Calculated properties

[r²SCAN] lutetium orthoniobate (space group C2/m), 300 K: isochoric heat capacity = 2.17 MJ/(m³ K), cubic forces at classical thermal displacements percent of harmonic = 14